Within DFT-r2SCAN, NaSr2IrO6 [P21/c] is found to have an Ir–O nearest-neighbor distance of 1.89 Å, a Na–O nearest-neighbor distance of 2.24 Å and a Sr–O nearest-neighbor distance of 2.50 Å. Within r2SCAN+rVV10, NaCmPo2 [R-3m] is found to have a shortest Cm–Po bond length of 3.22 Å and a Na–Po nearest-neighbor distance of 3.29 Å. ScTiAs [I4/mmm] was studied in DFT-r2SCAN, where its shortest Ti–Ti bond length equals 2.70 Å, its Ti–As nearest-neighbor distance equals 2.74 Å and its Sc–As nearest-neighbor distance equals 2.78 Å. TlFeTeO6 [P-31c] was studied in r2SCAN+U, where its Te–O nearest-neighbor distance equals 1.93 Å, its Fe–O nearest-neighbor distance equals 2.01 Å and its Tl–O nearest-neighbor distance equals 2.29 Å. BaGaIrO6 [P312] was studied in DFT-r2SCAN, where its Ir–O nearest-neighbor distance equals 1.90 Å, its Ga–O nearest-neighbor distance equals 1.98 Å and its Ba–O nearest-neighbor distance equals 2.69 Å. Within DFT-r2SCAN, GaNbO4 [C2/m] is found to have a Nb–O nearest-neighbor distance of 1.80 Å and a Ga–O nearest-neighbor distance of 1.89 Å. Within r2SCAN+rVV10, Al2BiAs [I-42d] is found to have an Al–As nearest-neighbor distance of 2.48 Å and an Al–Bi nearest-neighbor distance of 2.72 Å. Ni2Pd6Au3 [P-1] was studied in DFT-r2SCAN, where its Ni–Pd nearest-neighbor distance equals 2.62 Å, its Ni–Au nearest-neighbor distance equals 2.73 Å and its Pd–Au nearest-neighbor distance equals 2.74 Å.